Computed values

r2SCAN run on tetragonal NiPd3S4 (space group P4_2/m) finished: formation energy = -0.48 eV/atom
r2SCAN+U+rVV10 run on triclinic AgFe2I2Br6 (space group P-1) finished: nearest-neighbour Fe–Br distance = 2.32 Å, nearest-neighbour Fe–I distance = 2.61 Å, nearest-neighbour Ag–Br distance = 2.75 Å
HSE06 run on hexagonal La2O3 (space group P-3m1), Al on La's site next to Si on La's site finished: E_bind (Fermi level at the host's own trapped hole's level, energy released on pairing) = 0.00 eV, E_bind (Fermi level in the middle of the gap, energy released on pairing) = -0.06 eV
MACE-MPA-0 (machine-learned potential) run on Ca2MgSbBi (space group Cmc21) (remark: without LO-TO splitting) finished: highest-frequency Γ mode without LO–TO splitting = 236 cm^-1
r2SCAN with hybrid band edges run on amorphous Hf0.6P0.4O1.6N0.4 on 4H-SiC (remark: a learned potential made the glass) finished: valence band offset (hole barrier) = 1.375 eV
PBEsol run on α-quartz GeO2 (space group P3121), -0.75% uniaxial strain along [1-100] finished: calculated energy gap = 3.37 eV [expt.: unstrained GeO2 (hexagonal, quartz type, P3121): band gap 6.6 eV]
r2SCAN run on Sc2Ga3Si2 (space group C2/m) (remark: metallic, and in good metals electrons carry most of the heat) finished: bulk-to-shear modulus ratio = 1.45, longitudinal sound velocity = 5.99 km/s, sound velocity vT (shear mode) = 3.59 km/s, Debye velocity = 3.97 km/s, Debye temp. = 460 K, amorphous limit of the lattice thermal conductivity = 1.1 W/(m·K)
HSE06 + spin-orbit coupling run on monoclinic YTa3N6 (space group P2_1/m) finished: σ/τ in the direction of maximum conductivity at zero doping and T = 600 K = 2.5e-05 ×10¹⁸ per Ω m s, σ/τ in the direction of maximum conductivity at zero doping and T = 900 K = 0.0032 ×10¹⁸ per Ω m s, undoped conductivity-to-relaxation-time ratio in the second most conductive principal direction at 600 K = 2e-05 ×10¹⁸ per Ω m s, undoped conductivity-to-relaxation-time ratio in the second most conductive principal direction at 900 K = 0.0023 ×10¹⁸ per Ω m s, undoped electrical conductivity over relaxation time along the third principal axis at 600 K = 7.9e-06 ×10¹⁸ per Ω m s, undoped electrical conductivity over relaxation time along the third principal axis at 900 K = 0.00098 ×10¹⁸ per Ω m s
r2SCAN run on rhombohedral Ca3Ni6PtB2 (space group R-3m) finished: unscreened free-electron (Drude) plasma energy = 2.26 eV, smallest principal value of unscreened ħω_p = 1.88 eV, lowest plasmon excitation energy = 9.51 eV, LSPR quality factor −ε′/ε″ (λ = 633 nm) = 0.37, solar absorptance αs (opaque) = 40 %, visible light transmission (VLT) through a 10 nm film = 30 %
HSE06 run on orthorhombic silicon(IV) selenide, F_Se defect finished: (+1/0) CTL above the VBM = 1.29 eV, (+1/0) CTL below the CBM = 1.41 eV, (0/-1) CTL above the VBM = 1.88 eV, (0/-1) CTL below the CBM = 0.82 eV
HSE06 + spin-orbit coupling run on monoclinic Sr2SnSbP (space group P2_1/m), holes finished: Seebeck coefficient S at T = 900 K and doping concentration 1e+18 cm⁻³ = 73 uV/K, Seebeck coefficient S at T = 900 K and doping concentration 1e+19 cm⁻³ = 474 uV/K, Seebeck coefficient S at T = 900 K and doping concentration 1e+20 cm⁻³ = 290 uV/K, Seebeck coefficient S at T = 900 K and doping concentration 1e+21 cm⁻³ = 84 uV/K
r2SCAN run on orthorhombic Ca3Al2N4 (space group Pnna) finished: b-axis hole effective mass = 1.8 m_e, mh* (∥ c) = 6.6 m_e, a-axis hole mass mh,a = 16 m_e
r2SCAN with HSE06 band edges run on hexagonal K2HfH6 (space group P-62m), Sr_K defect, equilibrated with the crystal's decomposition phases (remark: further charges may be stable) finished: formation energy at the VBM for charge state +1 = -3.04 eV
r2SCAN shifted to the HSE06 gap run on cubic BaSr7Ti8O24 (space group Pm-3m) finished: RI (long-wavelength limit) = 2.24, electronic part of the relative permittivity (εel) = 5.01, RI at 589 nm = 2.33, Abbe value = 18, photon energy at which the direct absorption coefficient reaches 1 μm⁻¹ = 3.66 eV, calculated E_onset − Eg = 0.34 eV
r2SCAN+rVV10 run on face-centered cubic Pt(100) on hexagonal VB2(10-11) finished: separation work = 4.34 J/m², shortest film–substrate distance = 2.04 Å, work function of Pt minus that of VB2 = 1.08 eV
HSE06 run on C (space group Fd-3m), Co migration by the interstitial mechanism, diamond-cubic, charge +1, unpaired electrons: 2 finished: barrier to long-range migration in three dimensions = 0.97 eV